Computed values

crystal; space group; functional; bare Drude plasma energy [eV]; lowest of the three principal unscreened plasma energies [eV]; lowest plasmon excitation energy [eV]; interband absorption edge [eV]; plasmonic figure of merit −ε′/ε″ at 633 nm; solar absorptance at zero transmittance [%]
Nb4N5; #87; r2SCAN; 5.05; 2.90; 15.50; 0.62; 0.27; 39